DFT results

At the PBEsol+DMFT level, vanadium nitride (V6N) [P-31m] (lattice fixed to that of Ti6N) shows an electronic specific-heat coefficient γ of 49.609 mJ/(mol K²).
According to PBEsol+DMFT, the (100) surface of LaTiGe [P4/nmm] (6.2 Å film) has an electronic specific-heat coefficient γ of 8.562 mJ/(mol K²).
According to PBEsol+DMFT, a two-dimensional (2D) nanosheet of NbSnS2Se2 [C2/m] (1 layer thick) has an electronic specific-heat coefficient γ of 8.838 mJ/(mol K²).
At the PBEsol+DMFT level, the V-Pd-Au compound VPd2Au [P4/mmm] (lattice fixed to that of VPd2Cu) shows an electronic specific-heat coefficient γ of 9.816 mJ/(mol K²).
According to PBEsol+DMFT, the Mn-Ga compound Mn3Ga [P6_3/mmc] (under 4 GPa pressure) (remark: not the ground state) has an electronic specific-heat coefficient γ of 73.04 mJ/(mol K²). When Mn3Ga (tetragonal DO22, I4/mmm) at ambient pressure is measured, the Sommerfeld coefficient is 19 mJ/(mol K²) (polycrystal, fit below 5 K, low-temperature specific heat).
According to PBEsol+DMFT, CaMn2NP [Cmcm] has an electronic specific-heat coefficient γ of 39.650 mJ/(mol K²).
At the PBEsol+DMFT level, PtNiS4 [C2/m] shows an electronic specific-heat coefficient γ of 5.490 mJ/(mol K²).
According to PBEsol+DMFT, manganese disilicide (MnSi2) [Fm-3m] has an electronic specific-heat coefficient γ of 36.09 mJ/(mol K²).
According to PBEsol+DMFT, dititanium nitride (Ti2N) [R-3m] (lattice fixed to that of Hf2N) has an electronic specific-heat coefficient γ of 8.904 mJ/(mol K²).
At the PBEsol+DMFT level, a thin (100)-oriented layer of YNiSiN (film thickness ~7 Å, plane indexed on the ordered lattice, Co replacing the outermost Ni atoms) shows an electronic specific-heat coefficient γ of 5.764 mJ/(mol K²).
At the PBEsol+DMFT level, MoTa2Se4 [C2/m] shows an electronic specific-heat coefficient γ of 9.947 mJ/(mol K²).
According to PBEsol+DMFT, calcium tantalum niobium oxide (CaTa2NbO8) [Cm] has an electronic specific-heat coefficient γ of 29.78 mJ/(mol K²).
According to PBEsol+DMFT, strontium rhodium iridium germanide (SrRhIrGe2) [F222] has an electronic specific-heat coefficient γ of 3.050 mJ/(mol K²).
At the PBEsol+DMFT level, NiTeBr [R3m] shows an electronic specific-heat coefficient γ of 6.114 mJ/(mol K²).
According to PBEsol+DMFT, yttrium molybdenum carbide (YMoC2) [P6_3/mmc] (lattice fixed to that of ScMoC2) has an electronic specific-heat coefficient γ of 3.664 mJ/(mol K²).
According to PBEsol+DMFT, NbWMo [P3m1] (at 16 GPa) has an electronic specific-heat coefficient γ of 3.786 mJ/(mol K²).